Computed values

* silver sulfide (Ag2S) in No. 19: r²SCAN bulk modulus 82 GPa
* Na2Pb(SeO4)2 in R-3m: r²SCAN electron effective mass 0.62 electron masses